First-principles data

Task: estimate the r2SCAN+rVV10 result for a-Ge<sub>0.34</sub>As<sub>0.3</sub>Te<sub>0.22</sub>Se<sub>0.14</sub> (remark: a learned potential made the glass; this method failed its lab check; its conductivities tend to be low).
Answer: Allen–Feldman κ at 100 K 0.150 W/m·K, Allen–Feldman κ at 150 K 0.159 W/m·K, Allen–Feldman κ at 200 K 0.163 W/m·K, Allen–Feldman κ at 250 K 0.165 W/m·K, Allen–Feldman κ at 400 K 0.167 W/m·K and Allen–Feldman κ at 500 K 0.167 W/m·K

Q: What does r2SCAN+rVV10 give for a-Sn<sub>0.54</sub>Zn<sub>0.46</sub>O<sub>1.54</sub> (remark: a learned potential made the glass; this method failed its lab check; its conductivities tend to be low)?
A: The Allen–Feldman κ at 100 K is 0.463 W/m·K, the Allen–Feldman κ at 150 K is 0.610 W/m·K, the Allen–Feldman κ at 200 K is 0.711 W/m·K, the Allen–Feldman κ at 250 K is 0.781 W/m·K, the Allen–Feldman κ at 400 K is 0.889 W/m·K and the Allen–Feldman κ at 500 K is 0.921 W/m·K.

Q: What does r2SCAN+rVV10 give for amorphous Hf51Nb31Y18 oxide (remark: a learned potential made the glass; this method failed its lab check; its conductivities tend to be low)?
A: The Allen–Feldman κ at 600 K is 0.988 W/m·K.

Task: estimate the r2SCAN+rVV10 result for amorphous Al50Ti50 oxide (remark: a learned potential made the glass; this method failed its lab check; its conductivities tend to be low).
Answer: Allen–Feldman κ at 100 K 0.527 W/m·K, Allen–Feldman κ at 150 K 0.826 W/m·K, Allen–Feldman κ at 200 K 1.05 W/m·K, Allen–Feldman κ at 250 K 1.22 W/m·K, Allen–Feldman κ at 400 K 1.50 W/m·K and Allen–Feldman κ at 500 K 1.59 W/m·K

Task: estimate the r2SCAN+rVV10 result for a-Zr<sub>0.77</sub>Ti<sub>0.23</sub>O<sub>2</sub> (remark: a learned potential made the glass; this method failed its lab check; its conductivities tend to be low).
Answer: Allen–Feldman κ at 100 K 0.506 W/m·K, Allen–Feldman κ at 150 K 0.737 W/m·K, Allen–Feldman κ at 200 K 0.903 W/m·K, Allen–Feldman κ at 250 K 1.02 W/m·K, Allen–Feldman κ at 400 K 1.20 W/m·K and Allen–Feldman κ at 500 K 1.26 W/m·K

Task: estimate the r2SCAN+rVV10 result for a-Si–C–N (8 at.% Si, 83 at.% C and 9 at.% N, density 2.609 g/cm³) (remark: a learned potential made the glass; this method failed its lab check; its conductivities tend to be low).
Answer: Allen–Feldman κ at 600 K 2.37 W/m·K

Task: estimate the r2SCAN+rVV10 result for a-Si–N (88 at.% Si and 12 at.% N, density 2.424 g/cm³) (remark: a learned potential made the glass; this method failed its lab check; its conductivities tend to be low).
Answer: Allen–Feldman κ at 600 K 0.863 W/m·K

Task: estimate the r2SCAN+rVV10 result for amorphous Ge33Te47Se20 (remark: a learned potential made the glass; this method failed its lab check; its conductivities tend to be low).
Answer: Allen–Feldman κ at 600 K 0.131 W/m·K

Task: estimate the r2SCAN+rVV10 result for a-Si–C (5 at.% Si and 95 at.% C, density 3.450 g/cm³) (remark: a learned potential made the glass; the glass is under strong stress; this method failed its lab check; its conductivities tend to be low).
Answer: Allen–Feldman κ at 100 K 0.432 W/m·K, Allen–Feldman κ at 150 K 0.873 W/m·K, Allen–Feldman κ at 200 K 1.35 W/m·K, Allen–Feldman κ at 250 K 1.81 W/m·K, Allen–Feldman κ at 400 K 2.85 W/m·K and Allen–Feldman κ at 500 K 3.28 W/m·K

Q: What does r2SCAN+rVV10 give for a-Ga<sub>0.12</sub>Te<sub>0.14</sub>Se<sub>0.74</sub> (remark: a learned potential made the glass; this method failed its lab check; its conductivities tend to be low)?
A: The Allen–Feldman κ at 600 K is 0.147 W/m·K.

Task: estimate the r2SCAN+rVV10 result for amorphous Zr83Hf17 oxide (remark: a learned potential made the glass; this method failed its lab check; its conductivities tend to be low).
Answer: Allen–Feldman κ at 100 K 0.453 W/m·K, Allen–Feldman κ at 150 K 0.651 W/m·K, Allen–Feldman κ at 200 K 0.793 W/m·K, Allen–Feldman κ at 250 K 0.894 W/m·K, Allen–Feldman κ at 400 K 1.05 W/m·K and Allen–Feldman κ at 500 K 1.10 W/m·K

Q: What does r2SCAN+rVV10 give for a-Ge<sub>0.23</sub>Sb<sub>0.28</sub>P<sub>0.14</sub>Te<sub>0.35</sub> (remark: a learned potential made the glass; this method failed its lab check; its conductivities tend to be low)?
A: The Allen–Feldman κ at 100 K is 0.153 W/m·K, the Allen–Feldman κ at 150 K is 0.160 W/m·K, the Allen–Feldman κ at 200 K is 0.162 W/m·K, the Allen–Feldman κ at 250 K is 0.164 W/m·K, the Allen–Feldman κ at 400 K is 0.165 W/m·K and the Allen–Feldman κ at 500 K is 0.166 W/m·K.

Q: What does r2SCAN+rVV10 give for amorphous Si92Mg8 oxide (remark: a learned potential made the glass; the cells have voids; this method failed its lab check; its conductivities tend to be low)?
A: The Allen–Feldman κ at 600 K is 1.14 W/m·K.

Q: What does r2SCAN+rVV10 give for a-SiO<sub>x</sub>N<sub>y</sub> (O:N = 70:30) (remark: a learned potential made the glass; the cells have voids; this method failed its lab check; its conductivities tend to be low)?
A: The Allen–Feldman κ at 600 K is 1.22 W/m·K.

Q: What does r2SCAN+rVV10 give for a-Si<sub>0.51</sub>Ta<sub>0.31</sub>Hf<sub>0.18</sub>O<sub>2.155</sub> (remark: a learned potential made the glass; this method failed its lab check; its conductivities tend to be low)?
A: The Allen–Feldman κ at 100 K is 0.318 W/m·K, the Allen–Feldman κ at 150 K is 0.416 W/m·K, the Allen–Feldman κ at 200 K is 0.485 W/m·K, the Allen–Feldman κ at 250 K is 0.537 W/m·K, the Allen–Feldman κ at 400 K is 0.634 W/m·K and the Allen–Feldman κ at 500 K is 0.670 W/m·K.

Q: What does r2SCAN+rVV10 give for amorphous Zn46In35Ga19 oxide (remark: a learned potential made the glass; this method failed its lab check; its conductivities tend to be low)?
A: The Allen–Feldman κ at 100 K is 0.453 W/m·K, the Allen–Feldman κ at 150 K is 0.582 W/m·K, the Allen–Feldman κ at 200 K is 0.669 W/m·K, the Allen–Feldman κ at 250 K is 0.728 W/m·K, the Allen–Feldman κ at 400 K is 0.817 W/m·K and the Allen–Feldman κ at 500 K is 0.843 W/m·K.